First-principles data

PBEsol run on Na2Pd3O4 [Immm] finished: unit cell volume (Z = 2) = 219.9 Å³
MACE-MPA-0+D3(BJ) (machine-learned potential) run on GaZn2SbSO5 [P1, triclinic] finished: unit cell volume (Z = 1) = 122.9 Å³, volume per atom = 12.29 Å³
r2SCAN run on SiB2P2 [I41md, tetragonal] finished: unit cell volume = 261.4 Å³, number of formula units Z = 4
PBEsol run on α-quartz silica finished: unit cell volume (9 atoms) = 116.1 Å³
r2SCAN run on Eu(SeO3)Cl [Pnma] finished: unit cell volume (24 atoms) = 465.4 Å³
PBEsol run on Hf3Zr2TiAu6 [Cmm2, orthorhombic] finished: unit cell volume (24 atoms) = 447.0 Å³
BEEF-vdW run on Na4Ag2SbBi [Amm2, orthorhombic] finished: unit cell volume (16 atoms) = 446.3 Å³
r2SCAN+rVV10 run on Rb3Ag2GaS4 [P21/c, monoclinic] finished: unit cell volume = 1182 Å³, number of atoms in the cell = 40, volume per atom = 29.54 Å³
r2SCAN run on MnCo2Pt9 [P4/mmm, tetragonal] finished: unit cell volume (12 atoms) = 175.8 Å³
PBEsol run on CsAsH2 [Cm, monoclinic] finished: unit cell volume = 186.7 Å³, number of formula units Z = 2, volume per atom = 23.34 Å³
r2SCAN+U run on TlMnVF6 [C2, monoclinic] finished: unit cell volume (Z = 2) = 308.9 Å³
r2SCAN+rVV10 run on Ca4InN [Cmcm, orthorhombic] finished: unit cell volume = 631.2 Å³, number of formula units Z = 4